Calculated properties

r²SCAN run on InLu2 in P63/mmc, #194 finished: resistivity times mean free path along worst axis = 21.5 ×10⁻¹⁶ Ω m², spin polarisation of current = 11 %
r²SCAN run on Ce3Os in Pnma finished: resistivity times mean free path along worst axis = 33.3 ×10⁻¹⁶ Ω m², spin polarisation of current = -45 %